Simulation summary

orthorhombic Al6Re in Cmcm by DFT (r2SCAN) → ratio of absorption cross-section to particle volume for a small sphere suspended in water at wavelengths of 400 to 700 nm 7.5 μm²/μm³, ratio of absorption cross-section to particle volume for a small sphere suspended in water at wavelengths of 700 to 1350 nm 3.4 μm²/μm³